Simulation summary

- Ge5C3 (I-42m): PBEsol on HSE06 bands + spin-orbit coupling electron mobility at 300 K (along c) 2676 cm²/(V s)